formula & space group & method & result \\
\hline
monoclinic Sr$_2$CaZnGaAsO$_4$ & P2$_1$/m & r2SCAN & magnetic moment 0.00 μB per formula unit \\
monoclinic Cu$_9$Sc$_5$Se$_{12}$ & P2 & r²SCAN+rVV10 & total magnetic moment 0.00 μB per formula unit \\